tetragonal Pd2SrGe2 (I4/mmm) by AM05 => DOS within ~0.2 eV of E_F 0.548 states/eV per atom
CoNi (Pmma), (111) surface by r2SCAN => work function 4.76 eV